Simulation summary

## monoclinic Pd2Rh2Hf3 (space group C2/m, monoclinic)
r²SCAN results
free-carrier plasma energy without interband screening: 3.29 eV
lowest principal unscreened plasma frequency: 2.97 eV
ħω of the lowest plasmon: 11.80 eV
solar absorptivity of the opaque material: 47 %
light transmittance τv of a 10 nm layer: 25 %
width of the hyperbolic region: 0.00 eV

## hexagonal NiHf6P2 (space group P-62m, hexagonal)
r²SCAN results
free-carrier plasma energy without interband screening: 3.46 eV
lowest principal unscreened plasma frequency: 2.05 eV
ħω of the lowest plasmon: 19.07 eV
Q_LSP (−ε′/ε″) at 633 nm: 0.03
solar absorptivity of the opaque material: 45 %
light transmittance τv of a 10 nm layer: 24 %

## hexagonal Zn6AgCu (space group P-6m2, hexagonal)
r²SCAN results
free-carrier plasma energy without interband screening: 8.98 eV
lowest principal unscreened plasma frequency: 8.90 eV
ħω of the lowest plasmon: 12.11 eV
solar absorptivity of the opaque material: 24 %
light transmittance τv of a 10 nm layer: 15 %
width of the hyperbolic region: 0.00 eV

## trigonal Ru3ZrSc2 (space group P-3m1, trigonal)
r²SCAN results
free-carrier plasma energy without interband screening: 5.65 eV
lowest principal unscreened plasma frequency: 5.57 eV
ħω of the lowest plasmon: 11.47 eV
solar absorptivity of the opaque material: 43 %
light transmittance τv of a 10 nm layer: 26 %
width of the hyperbolic region: 0.00 eV

## tetragonal PdNiFe2 (space group I4/mmm, tetragonal)
r²SCAN results
free-carrier plasma energy without interband screening: 6.91 eV
lowest principal unscreened plasma frequency: 6.67 eV
ħω of the lowest plasmon: 10.37 eV
Q_LSP (−ε′/ε″) at 633 nm: 0.31
solar absorptivity of the opaque material: 34 %
light transmittance τv of a 10 nm layer: 20 %

## hexagonal Cu3Pd2La (space group P6/mmm, hexagonal)
r²SCAN results
free-carrier plasma energy without interband screening: 3.54 eV
lowest principal unscreened plasma frequency: 3.31 eV
ħω of the lowest plasmon: 7.08 eV
Q_LSP (−ε′/ε″) at 633 nm: 0.24
solar absorptivity of the opaque material: 36 %
light transmittance τv of a 10 nm layer: 28 %

## orthorhombic Pd3TiZr2 (space group Cmmm, orthorhombic)
r²SCAN results
free-carrier plasma energy without interband screening: 3.91 eV
lowest principal unscreened plasma frequency: 3.07 eV
ħω of the lowest plasmon: 11.69 eV
Q_LSP (−ε′/ε″) at 633 nm: 0.40
solar absorptivity of the opaque material: 40 %
light transmittance τv of a 10 nm layer: 35 %

## orthorhombic In5NbZr6 (space group Cmmm, orthorhombic)
r²SCAN results
free-carrier plasma energy without interband screening: 2.62 eV
lowest principal unscreened plasma frequency: 2.26 eV
ħω of the lowest plasmon: 14.61 eV
solar absorptivity of the opaque material: 44 %
light transmittance τv of a 10 nm layer: 21 %
width of the hyperbolic region: 0.00 eV

## PtSn2 (space group P21/c)
r²SCAN results
free-carrier plasma energy without interband screening: 4.98 eV
lowest principal unscreened plasma frequency: 4.04 eV
ħω of the lowest plasmon: 14.29 eV
solar absorptivity of the opaque material: 38 %
light transmittance τv of a 10 nm layer: 22 %
width of the hyperbolic region: 0.00 eV

## trigonal W3Nb2Ta4 (space group P-3m1, trigonal)
r²SCAN results
free-carrier plasma energy without interband screening: 6.95 eV
lowest principal unscreened plasma frequency: 6.42 eV
ħω of the lowest plasmon: 23.27 eV
solar absorptivity of the opaque material: 34 %
light transmittance τv of a 10 nm layer: 22 %
width of the hyperbolic region: 0.00 eV

## tetragonal Al4Ga2PdCa (space group P4/mmm, tetragonal)
r²SCAN results
free-carrier plasma energy without interband screening: 5.36 eV
lowest principal unscreened plasma frequency: 4.75 eV
ħω of the lowest plasmon: 14.61 eV
solar absorptivity of the opaque material: 42 %
light transmittance τv of a 10 nm layer: 26 %
width of the hyperbolic region: 0.00 eV

## cubic Tl (space group Fm-3m, cubic)
r²SCAN results
free-carrier plasma energy without interband screening: 8.93 eV
ħω of the lowest plasmon: 10.23 eV
Q_LSP (−ε′/ε″) at 633 nm: 1.4
solar absorptivity of the opaque material: 17 %
light transmittance τv of a 10 nm layer: 26 %
avg. Im ε_inter for λ from 800 to 2500 nm: 17

## tetragonal Sn3Pt4PdLa2 (space group P-4m2, tetragonal)
r²SCAN results
free-carrier plasma energy without interband screening: 4.20 eV
lowest principal unscreened plasma frequency: 2.59 eV
ħω of the lowest plasmon: 12.27 eV
Q_LSP (−ε′/ε″) at 633 nm: 0.10
solar absorptivity of the opaque material: 43 %
light transmittance τv of a 10 nm layer: 33 %

## rhombohedral ordered Mg1.5Zn3.5Au (space group R-3m, rhombohedral)
r²SCAN results
free-carrier plasma energy without interband screening: 5.08 eV
lowest principal unscreened plasma frequency: 4.78 eV
ħω of the lowest plasmon: 11.02 eV
Q_LSP (−ε′/ε″) at 633 nm: 0.78
solar absorptivity of the opaque material: 23 %
light transmittance τv of a 10 nm layer: 14 %

## PuSe2 (space group P4/nmm)
r²SCAN results
free-carrier plasma energy without interband screening: 4.33 eV
lowest principal unscreened plasma frequency: 0.42 eV
ħω of the lowest plasmon: 17.85 eV
Q_LSP (−ε′/ε″) at 633 nm: 0.06
solar absorptivity of the opaque material: 52 %

## orthorhombic Pd5SrP3 (space group Cmcm, orthorhombic)
r²SCAN results
free-carrier plasma energy without interband screening: 2.33 eV
lowest principal unscreened plasma frequency: 1.69 eV
ħω of the lowest plasmon: 15.63 eV
Q_LSP (−ε′/ε″) at 633 nm: 0.09
solar absorptivity of the opaque material: 45 %
light transmittance τv of a 10 nm layer: 31 %

## tetragonal WTi (space group P4/nmm, tetragonal)
r²SCAN results
free-carrier plasma energy without interband screening: 5.21 eV
lowest principal unscreened plasma frequency: 4.28 eV
ħω of the lowest plasmon: 14.80 eV
solar absorptivity of the opaque material: 41 %
light transmittance τv of a 10 nm layer: 19 %
width of the hyperbolic region: 0.00 eV

## hexagonal InIrY (space group P-62m, hexagonal)
r²SCAN results
free-carrier plasma energy without interband screening: 3.24 eV
lowest principal unscreened plasma frequency: 2.63 eV
ħω of the lowest plasmon: 13.63 eV
Q_LSP (−ε′/ε″) at 633 nm: 0.06
solar absorptivity of the opaque material: 42 %
light transmittance τv of a 10 nm layer: 30 %

## cubic PtYSr2O6 (space group Fm-3m, cubic)
r²SCAN results
free-carrier plasma energy without interband screening: 1.94 eV
ħω of the lowest plasmon: 0.98 eV
energy width of the transparent range above the plasmon: 0.84 eV
solar absorptivity of the opaque material: 83 %
light transmittance τv of a 10 nm layer: 90 %
avg. Im ε_inter for λ from 800 to 2500 nm: 0.30

## Y4Ir3Ge (space group Pmm2)
r²SCAN results
free-carrier plasma energy without interband screening: 2.55 eV
lowest principal unscreened plasma frequency: 1.50 eV
ħω of the lowest plasmon: 13.91 eV
Q_LSP (−ε′/ε″) at 633 nm: 0.08
solar absorptivity of the opaque material: 41 %
light transmittance τv of a 10 nm layer: 21 %

## monoclinic CoMg2Si2 (space group C2/m, monoclinic)
r²SCAN results
free-carrier plasma energy without interband screening: 4.00 eV
lowest principal unscreened plasma frequency: 3.10 eV
ħω of the lowest plasmon: 16.84 eV
solar absorptivity of the opaque material: 46 %
light transmittance τv of a 10 nm layer: 25 %
width of the hyperbolic region: 0.00 eV

## orthorhombic InCd2Ba6 (space group Fmmm, orthorhombic)
r²SCAN results
free-carrier plasma energy without interband screening: 2.78 eV
lowest principal unscreened plasma frequency: 2.38 eV
ħω of the lowest plasmon: 7.66 eV
Q_LSP (−ε′/ε″) at 633 nm: 0.71
solar absorptivity of the opaque material: 44 %
light transmittance τv of a 10 nm layer: 50 %

## tetragonal InCsGe (space group P4/nmm, tetragonal)
r²SCAN results
free-carrier plasma energy without interband screening: 2.81 eV
lowest principal unscreened plasma frequency: 0.45 eV
ħω of the lowest plasmon: 8.73 eV
solar absorptivity of the opaque material: 56 %
light transmittance τv of a 10 nm layer: 25 %
width of the hyperbolic region: 0.22 eV

## MgPd3Au2 (space group P-62m)
r²SCAN results
free-carrier plasma energy without interband screening: 5.59 eV
lowest principal unscreened plasma frequency: 5.41 eV
Q_LSP (−ε′/ε″) at 633 nm: 0.36
solar absorptivity of the opaque material: 35 %
light transmittance τv of a 10 nm layer: 28 %
width of the hyperbolic region: 0.00 eV